{"compound": "orthorhombic Ca2NiPtSn4 intermetallic", "space_group": "Amm2", "method": "r²SCAN", "modulus of rigidity [GPa]": 29.7, "Young's modulus (Y) [GPa]": 77.8, "Poisson's ratio ν": 0.31, "calculated density [g/cm3]": 7.47, "B [GPa]": 65.1, "universal elastic anisotropy index": 1.0}
{"compound": "rhombohedral tantalum molybdenum oxide (Ta2Mo2O11)", "space_group": "R-3m", "method": "r2SCAN+rVV10", "modulus of rigidity [GPa]": 28.7, "Young's modulus (Y) [GPa]": 73.3, "Poisson's ratio ν": 0.28, "calculated density [g/cm3]": 5.30, "B [GPa]": 37.3, "universal elastic anisotropy index": 2.4}
{"compound": "AlTi3N2 MAX phase", "method": "r²SCAN", "modulus of rigidity [GPa]": 137, "Young's modulus (Y) [GPa]": 332}
{"compound": "rhombohedral Sc2FeRu3 intermetallic", "space_group": "R-3m", "method": "r²SCAN", "modulus of rigidity [GPa]": 53.6, "Young's modulus (Y) [GPa]": 146, "Poisson's ratio ν": 0.36, "calculated density [g/cm3]": 7.87, "B [GPa]": 178, "universal elastic anisotropy index": 0.58}
{"compound": "Ac2SiO5", "space_group": "P21/c", "method": "r²SCAN", "modulus of rigidity [GPa]": 43, "Young's modulus (Y) [GPa]": 111}
{"compound": "orthorhombic ZrCrFe intermetallic", "space_group": "Cmcm", "method": "r²SCAN", "modulus of rigidity [GPa]": 64, "Young's modulus (Y) [GPa]": 156}
{"compound": "YCuO2", "space_group": "P-6m2", "method": "r2SCAN+U", "modulus of rigidity [GPa]": 38, "Young's modulus (Y) [GPa]": 102}
{"compound": "cubic Pd7Ag intermetallic", "space_group": "Fm-3m", "method": "r²SCAN", "modulus of rigidity [GPa]": 54.2, "Young's modulus (Y) [GPa]": 147, "Poisson's ratio ν": 0.36, "calculated density [g/cm3]": 11.6, "B [GPa]": 170, "universal elastic anisotropy index": 1.3}
{"compound": "LiBC7", "space_group": "Pmmm", "method": "r²SCAN", "modulus of rigidity [GPa]": 96, "Young's modulus (Y) [GPa]": 232}
{"compound": "rhombohedral magnesium gallium hafnium oxide (MgGa2HfO6)", "space_group": "R3", "method": "r²SCAN", "modulus of rigidity [GPa]": 82.8, "Young's modulus (Y) [GPa]": 217, "Poisson's ratio ν": 0.31, "calculated density [g/cm3]": 6.94, "B [GPa]": 186, "universal elastic anisotropy index": 0.38}
{"compound": "orthorhombic DyNiGa intermetallic", "space_group": "Pnma", "method": "r²SCAN", "modulus of rigidity [GPa]": 27.5, "Young's modulus (Y) [GPa]": 75.5, "Poisson's ratio ν": 0.37, "calculated density [g/cm3]": 9.16, "B [GPa]": 99.0, "universal elastic anisotropy index": 1.7}
{"compound": "orthorhombic S2 Si1", "space_group": "Fdd2", "method": "r²SCAN", "modulus of rigidity [GPa]": 10, "Young's modulus (Y) [GPa]": 25}
{"compound": "hexagonal Fe3Sn", "method": "r²SCAN", "modulus of rigidity [GPa]": 51, "Young's modulus (Y) [GPa]": 134}
{"compound": "tetragonal ThMn2Al2 intermetallic", "space_group": "I4/mmm", "method": "r²SCAN", "modulus of rigidity [GPa]": 49, "Young's modulus (Y) [GPa]": 124}
{"compound": "MnFeSn4", "space_group": "I4/mcm", "method": "r²SCAN", "modulus of rigidity [GPa]": 46.6, "Young's modulus (Y) [GPa]": 114, "Poisson's ratio ν": 0.22, "calculated density [g/cm3]": 7.88, "B [GPa]": 68.4, "universal elastic anisotropy index": 0.46}
{"compound": "triclinic barium nickel fluoride (Ba2Ni7F18)", "space_group": "P-1", "method": "r2SCAN+U", "modulus of rigidity [GPa]": 38.4, "Young's modulus (Y) [GPa]": 99.9, "Poisson's ratio ν": 0.30, "calculated density [g/cm3]": 5.13, "B [GPa]": 83.2, "universal elastic anisotropy index": 0.19}
{"compound": "Ta5Mo4Cr", "space_group": "P4/mmm", "method": "r²SCAN", "modulus of rigidity [GPa]": 77.4, "Young's modulus (Y) [GPa]": 208, "Poisson's ratio ν": 0.34, "calculated density [g/cm3]": 13.6, "B [GPa]": 223, "universal elastic anisotropy index": 0.52}
{"compound": "Ca2Pt3", "space_group": "Cmce", "method": "r²SCAN", "modulus of rigidity [GPa]": 37.6, "Young's modulus (Y) [GPa]": 100, "Poisson's ratio ν": 0.33, "calculated density [g/cm3]": 10.5, "B [GPa]": 99.6, "universal elastic anisotropy index": 0.91}
{"compound": "tetragonal dysprosium palladium silicide (DyPd2Si2)", "space_group": "I4/mmm", "method": "r²SCAN", "modulus of rigidity [GPa]": 59.2, "Young's modulus (Y) [GPa]": 156, "Poisson's ratio ν": 0.32, "calculated density [g/cm3]": 8.49, "B [GPa]": 142, "universal elastic anisotropy index": 0.28}
{"compound": "Ta2CSe", "space_group": "R-3m", "method": "r²SCAN", "modulus of rigidity [GPa]": 57, "Young's modulus (Y) [GPa]": 138}
{"compound": "hexagonal hafnium ruthenium phosphide (Hf2Ru12P7)", "space_group": "P-6", "method": "r²SCAN", "modulus of rigidity [GPa]": 117, "Young's modulus (Y) [GPa]": 307, "Poisson's ratio ν": 0.30, "calculated density [g/cm3]": 10.3, "B [GPa]": 259, "universal elastic anisotropy index": 0.22}
{"compound": "Cs2CdSiSe4", "space_group": "Pca21", "method": "r2SCAN+rVV10", "modulus of rigidity [GPa]": 11, "Young's modulus (Y) [GPa]": 29}
{"compound": "cubic molybdenum nickel boride (MoNi10B3)", "space_group": "Fm-3m", "method": "r²SCAN", "modulus of rigidity [GPa]": 93, "Young's modulus (Y) [GPa]": 249}
{"compound": "LiPr2OsO6", "space_group": "P21/c", "method": "r²SCAN", "modulus of rigidity [GPa]": 58.3, "Young's modulus (Y) [GPa]": 150, "Poisson's ratio ν": 0.29, "calculated density [g/cm3]": 7.76, "B [GPa]": 114, "universal elastic anisotropy index": 0.62}